Calculations on Y6ZnAl5 (Cmmm, #65) with r²SCAN yield an energy width ΔE of the hyperbolic window of 0.00 eV and an interband ε_2 averaged over 800–2500 nm of 17.
Calculations on Ti6CO2N3 (C2/m, #12) with r²SCAN yield an energy width ΔE of the hyperbolic window of 0.00 eV and an interband ε_2 averaged over 800–2500 nm of 45.
With r²SCAN, we obtain for LaMg3Cu8 (R3m, #160) an energy width ΔE of the hyperbolic window of 0.00 eV and an interband ε_2 averaged over 800–2500 nm of 61.
Calculations on Ca2Ni2Ir (C2/c) with r²SCAN yield an energy width ΔE of the hyperbolic window of 0.00 eV and an interband ε_2 averaged over 800–2500 nm of 30.
Calculations on Fe3Al (Immm, #71) with r²SCAN yield an energy width ΔE of the hyperbolic window of 0.00 eV and an interband ε_2 averaged over 800–2500 nm of 28.
With r²SCAN, we obtain for ScSnO2 (R-3m) an energy width ΔE of the hyperbolic window of 2.50 eV and an interband ε_2 averaged over 800–2500 nm of 5.3.
With r²SCAN, we obtain for BaPd4P2 (P42/mnm) an energy width ΔE of the hyperbolic window of 0.00 eV and an interband ε_2 averaged over 800–2500 nm of 31.
Calculations on Au2InBi (R-3m, #166) with r²SCAN yield an energy width ΔE of the hyperbolic window of 0.00 eV and an interband ε_2 averaged over 800–2500 nm of 43.
Calculations on Sr2Pt3AlSi4 (P-4m2, #115) with r²SCAN yield an energy width ΔE of the hyperbolic window of 0.00 eV and an interband ε_2 averaged over 800–2500 nm of 30.
Calculations on Ca4CuZn (P4/mmm, #123) with r²SCAN yield an energy width ΔE of the hyperbolic window of 0.00 eV and an interband ε_2 averaged over 800–2500 nm of 19.
Calculations on MgScSe2 (P-3m1) with r²SCAN yield an energy width ΔE of the hyperbolic window of 0.36 eV and an interband ε_2 averaged over 800–2500 nm of 14.
With r²SCAN, we obtain for CrSnSeF2 (P4/mmm, #123) an energy width ΔE of the hyperbolic window of 0.00 eV and an interband ε_2 averaged over 800–2500 nm of 12.
Calculations on Zr8N7 (C2/m) with r²SCAN yield an energy width ΔE of the hyperbolic window of 0.00 eV and an interband ε_2 averaged over 800–2500 nm of 60.
With r²SCAN, we obtain for Mg2Pd2Ga3 (C2/m, #12) an energy width ΔE of the hyperbolic window of 0.00 eV and an interband ε_2 averaged over 800–2500 nm of 35.
With r²SCAN, we obtain for AuSb2P (Cm, #8) an energy width ΔE of the hyperbolic window of 0.00 eV and an interband ε_2 averaged over 800–2500 nm of 43.
With r²SCAN, we obtain for NiCuZn4 (C2/m, #12) an energy width ΔE of the hyperbolic window of 0.00 eV and an interband ε_2 averaged over 800–2500 nm of 32.
Calculations on Ca2Mg4Zn (R-3m, #166) with r²SCAN yield an energy width ΔE of the hyperbolic window of 0.00 eV and an interband ε_2 averaged over 800–2500 nm of 52.
Calculations on La4InAl3 (R-3m, #166) with r²SCAN yield an energy width ΔE of the hyperbolic window of 0.00 eV and an interband ε_2 averaged over 800–2500 nm of 37.
Calculations on BaCuZn (P-6m2, #187) with r²SCAN yield an energy width ΔE of the hyperbolic window of 0.00 eV and an interband ε_2 averaged over 800–2500 nm of 30.
Calculations on Y3MgIr8 (R3m) with r²SCAN yield an energy width ΔE of the hyperbolic window of 0.00 eV and an interband ε_2 averaged over 800–2500 nm of 61.